* NbHfSrNaO6 (space group F-43m): an optimally tuned hybrid (PBE-based) short-range HFX fraction αSR (tuned) 25.2 %, Wannier spread Ω of the orbital used for tuning 1.09 Å²